r2SCAN with HSE06 band edges predicts that Dy$_{Mg}$ in VMg$_{2}$N$_{3}$ in Cmc2$_{1}$, #36 (remark: further charges may be stable) has an emission bandwidth at room temperature for hole capture by a center of charge 0 of 0.47 eV.
GGA-PBEsol predicts that Al$_{2}$GaScN$_{4}$ in P3m1, #156 has a lowest zone-center optical phonon frequency (negative if imaginary) of 112.1 1/cm, a mean clamped-ion dielectric constant of 5.588, a direction-averaged lattice contribution to the thermal conductivity at room temperature of 68.16 W/m-K, an in-plane (⊥ c) lattice thermal conductivity at room temperature of 86.95 W/m-K, a κ$_{L}$ along the c axis at room temperature of 30.57 W/m-K and a mean phonon thermal conductivity κ$_{ph}$ at room temperature, excluding phonon-isotope scattering of 69.65 W/m-K.
r²SCAN predicts that Pt4B in R-3m has an optical absorption per unit volume of a small spherical particle in water between 400 and 700 nm of 17 μm²/μm³ and an optical absorption per unit volume of a small spherical particle in water between 700 and 1350 nm of 3.2 μm²/μm³.
r2SCAN+rVV10 predicts that PtBa$_{3}$As$_{4}$ in Immm, #71 has an electric field gradient V$_{zz}$ at As of 24.1 ×10²¹ V/m², an asymmetry parameter of the electric field gradient at As of 0.64, an As NQCC (absolute value) of 181 MHz and a highest pure quadrupole resonance frequency of arsenic of 96.7 MHz.
r2SCAN + SOC gives Li$_{2}$B$_{2}$Se$_{5}$ in C2/c, #15 an intrinsic σ/τ at 900 K of 3.5e-05 ×10¹⁸ per Ω m s.
r²SCAN gives Nb6C5 on AlGaN2(10-10) an interface energy E$_{int}$ of 1.45 J/m^2.
r²SCAN predicts that Pt$_{4}$Pd$_{2}$Ta in C2/m, #12 has a Pd NQCC (absolute value) of 58.7 MHz and a highest pure quadrupole resonance frequency of palladium of 15.7 MHz.
r²SCAN gives CuPd$_{2}$Sr$_{4}$ in Cm, #8 a Sr 4d projected DOS at the Fermi level (states/eV per Sr atom) of 0.42, a Pd 4d projected DOS at the Fermi level (states/eV per Pd atom) of 0.066 and a Cu 3d projected DOS at the Fermi level (states/eV per Cu atom) of 0.032.
r2SCAN+U predicts that NiLaSrO$_{4}$ in Cmcm, #63 has a mean Sr on-site force constant of 132 N/m, a mean La on-site force constant of 161 N/m, a mean Ni on-site force constant of 357 N/m and a mean O on-site force constant of 120 N/m.
r2SCAN+rVV10 shifted to the HSE06 gap predicts that AuPSe$_{4}$ in P-1, #2 has a refractive index in the long-wavelength limit of 2.78, an electronic part of the relative permittivity (ε$_{el}$) of 7.73, a n at 589 nm of 3.43, a Δn (long-wavelength limit) of 0.733, a refractive-index anisotropy at 589 nm of 1.481 and a direct absorption onset at α = 1 μm⁻¹ of 1.89 eV.
EAM (force field) gives NiCo in P-3m1, #164 a volume of 10.6 A^3/atom.
r2SCAN+rVV10 predicts that SrPdSb in P-6m2 has a DOS(E$_{F}$) (with SOC) of 0.49 per eV per atom.
r2SCAN+rVV10 gives C$_{16}$H$_{13}$ClOS in Cc, #9 a C 2p electron count per atom (filled states) of 2.8, a normalized first moment of the occupied C 2p projected density of states about the VBM of -5.28 eV, a H 1s electron count per atom (filled states) of 0.7, a normalized first moment of the occupied H 1s projected density of states about the VBM of -6.17 eV, an O 2p electron count per atom (filled states) of 4.6 and a normalized first moment of the occupied O 2p projected density of states about the VBM of -3.41 eV.
r2SCAN+rVV10 gives SrHBr(001) deposited on Sb$_{2}$Se$_{3}$(100) a W$_{sep}$ of 0.16 J/m^2, a minimum distance across the interface d$_{min}$ of 3.37 angstrom and an interfacial dipole energy of 0.10 eV.
r2SCAN+rVV10 predicts that tetragonal BaO2 in I4/mmm has a calculated density of 5.74 g/cm3, a decomposition energy (negative if stable) of -218 meV per atom and a cohesive energy of the solid of 4.81 eV per atom. Measurements on it find a density of 5.43 g/cm³ (tetragonal).
r²SCAN predicts that CuRbO in I4/mmm, #139 has a shear modulus of elasticity of 12.3 GPa, a Young's modulus of elasticity of 32.6 GPa, a Poisson's ratio of 0.32, a calculated density of 4.19 g/cm3, a bulk modulus −V(∂P/∂V) of 30.8 GPa and a universal anisotropy index A^U of 1.2.
r2SCAN+SOC gives InAlSe$_{2}$ in Cm, #8 a formation energy of -0.70 eV per atom.
HSE06 + SOC gives the ZnCdSe (43.75% Zn)/CdSSe (87.5% Se) heterojunction, pseudomorphic on Zn$_{0.5}$Cd$_{0.5}$Se(001) an E$_{c}$(second layer) - E$_{c}$(first layer) of -0.281 eV, an E$_{v}$(first layer) - E$_{v}$(second layer) of -0.0226 eV, a calculated energy gap of the first layer of 1.68 eV and a calculated energy gap of the second layer of 1.38 eV.
r2SCAN+rVV10 with HSE06 band edges gives ScPdSb(110) on a SrTiO$_{3}$(110) substrate an E$_{v}$(film) - E$_{v}$(substrate) of 3.44 eV and an E$_{c}$(film) - E$_{c}$(substrate) of 0.501 eV.
r²SCAN gives strontium zincate in P3$_{1}$21, #152 an electron effective mass m* of 0.39 m_e.
HSE predicts that HfNb2TaC4 in Pmmm has a calculated band-gap energy of 0.00 eV.
GGA-PBEsol gives a (0 1 0)-oriented Pb$_{2}$Cs$_{2}$STe$_{2}$ surface in C2/m, #12 (5.2 Å slab) a calculated smallest direct gap of 1.707 eV.
r2SCAN+U gives Mn$_{12}$Zn$_{6}$MgO$_{24}$ in P1, #1 an effective mass m$_{n}$* for electrons 7° away from [110] of 2.1 m_e and an effective mass m$_{n}$* for electrons 9° away from [1−10] of 4.5 m_e.
r2SCAN+rVV10 and r2SCAN gives Al$_{5}$CuTe$_{8}$ in C2, #5 (remark: signs depend on the cell's orientation) a piezoelectric constant d14 of 0.7 pC/N, a piezoelectric constant d16 of -1.2 pC/N, a piezoelectric constant d21 of -1.4 pC/N, a piezoelectric constant d22 of 0.5 pC/N, a piezoelectric constant d23 of 1.0 pC/N and a piezoelectric constant d25 of 0.3 pC/N.
r2SCAN+rVV10 predicts that Ga$_{2}$AlCo$_{2}$ in P-3m1, #164 has a formation energy of -0.24 eV per atom.
r²SCAN predicts that Sr2CrN3 in P-1 has an electron DOS effective mass of 3.0 m_e, an effective density of states in the conduction band at room temperature of 1.3e+20 cm^-3, an energy difference between the first and second conduction bands of 0.57 eV, a hole mass of 4.1 m_e, a hole density-of-states effective mass of 7.6 m_e and an effective density of states at the valence band edge at room temperature of 5.3e+20 cm^-3.
r²SCAN gives a (1 1 2)-oriented IrZr$_{4}$Si$_{4}$ surface in C2/m, #12 an E$_{surf}$ of 1.85 J/m^2.
SCAN predicts that Hf$_{4}$BP$_{3}$ in Pm-3m, #221 (at 1.5 GPa) has a N(E) within ~0.2 eV of E$_{F}$ of 0.330 states/eV per atom.
r²SCAN gives ZrCu2Ni2Ga in Imm2 (+0.5% biaxial strain in the (001) plane) a lowest zone-center optical phonon frequency (negative if imaginary) of 71.84 1/cm.
r²SCAN predicts that SrNa$_{2}$O$_{2}$ in P-3m1, #164 has a net magnetization of 0.00 Bohr magnetons per atom.
r2SCAN+rVV10 with HSE06 band edges gives V$_{Se}$ in lead monoselenide in Cmcm, #63 (optimal growth conditions for forming the defect) (remark: further charges may be stable) a formation energy with the Fermi level at midgap of 0.66 eV.
HSE predicts that Al$_{2}$Ca$_{5}$Si$_{3}$O$_{14}$ in C2/c, #15 has an electronic part of the relative permittivity (ε$_{el}$) of 3.17, a refractive index (RI) of 1.78, a birefringence Δn of 0.015, an electronic zero-frequency reflectivity R(0) of 0.079 and an electronic dipole polarizability of 25.0 Å³ per formula unit.